Simulation summary

formula, symmetry, theory, result
CuMnPdO₄, "Imma, No. 74", r2SCAN+U, energy above the ground-state hull 100 meV atom⁻¹; density 6.25 g/cm³
Sr₅CaBr₁₂, "C2/m, No. 12", r2SCAN+rVV10, energy above the ground-state hull 53 meV atom⁻¹; crystal binding energy relative to isolated atoms 4.00 eV atom⁻¹; density 3.72 g/cm³
Tl₂SrV₂O₇, "R32, No. 155", r²SCAN, energy above the ground-state hull 40 meV atom⁻¹; crystal binding energy relative to isolated atoms 5.30 eV atom⁻¹; density 5.44 g/cm³; heat of formation with spin-orbit effects included -2.336 eV atom⁻¹
KAc2TaO6, C2/m, r²SCAN, energy above the ground-state hull 0.0 meV atom⁻¹; crystal binding energy relative to isolated atoms 6.62 eV atom⁻¹; density 7.53 g/cm³; heat of formation with spin-orbit effects included -3.325 eV atom⁻¹
Cr₂VSe₄, "C2/m, No. 12", r²SCAN, energy above the ground-state hull 0.0 meV atom⁻¹; crystal binding energy relative to isolated atoms 4.03 eV atom⁻¹; density 5.70 g/cm³
NaAc(TeO₃)₂, "C2/c, No. 15", r²SCAN, energy above the ground-state hull 42 meV atom⁻¹; crystal binding energy relative to isolated atoms 4.58 eV atom⁻¹; density 5.63 g/cm³; heat of formation with spin-orbit effects included -1.945 eV atom⁻¹
Cs₂NaRuF₆, "Fm-3m, No. 225", r²SCAN, energy above the ground-state hull 0.0 meV atom⁻¹; crystal binding energy relative to isolated atoms 4.05 eV atom⁻¹; density 4.99 g/cm³
RhSeBr, C2/m, r2SCAN+rVV10, energy above the ground-state hull 0.0 meV atom⁻¹; crystal binding energy relative to isolated atoms 3.90 eV atom⁻¹; density 6.43 g/cm³